Calculated properties

monoclinic I1 Pb1 Sb1 Se2 in C2/m, No. 12, at a pressure of 1.5 GPa
functional: GGA-PBEsol
effective mass of electrons: 0.22 m0

monoclinic Np1 Rb2 Sn1 Te4 in P2/m, No. 10
functional: r²SCAN+rVV10
effective mass of electrons: 3.90 m0